{"compound": "Ba2TiGeO6", "space_group": "Fm-3m", "method": "r2SCAN with independent particles and G0W0's gap", "independent-particle electronic dielectric constant": 4.64, "Abbe number Vd": 26.4, "polarization-dependent absorption edge shift [eV]": 0.00, "absorption coefficient at 230 nm [per μm]": 34.38}